Pm-3m TiRu(100) on Fm-3m ScN(100) was studied in r2SCAN+rVV10, where its shortest interfacial contact distance equals 1.99 Å and its interface dipole potential equals 0.71 eV.

monoclinic Na₂NiCoF₆ in No. 14 was studied in r2SCAN+U, where its magnetization M equals 0.1 μ_B/atom.

Within r²SCAN, Rb2Pb2TeO6 in C2/m is found to have an E(VB) − E(VB−1) of 0.92 eV.

Within r²SCAN, the orthorhombic Na₃POS₃ (100) surface in No. 36 (Na termination above S) is found to have an outward relaxation of surface Na atoms relative to the slab center of -0.27 Å.